Calculated properties

We ran r²SCAN+U on Cr$_{2}$Sr$_{2}$O$_{5}$N in P4/mmm and found that its N(E$_{F}$) is 0.30 per eV per atom.

We ran r²SCAN on CaAg4In6 in I-42m and found that its N(E$_{F}$) is 0.35 per eV per atom.

We ran r²SCAN on In$_{3}$ZnPt$_{2}$La$_{3}$ in P-62m and found that its N(E$_{F}$) is 0.38 per eV per atom.

We ran r²SCAN on CuNi$_{3}$Co$_{3}$ in P6$_{3}$/m and found that its N(E$_{F}$) is 0.91 per eV per atom.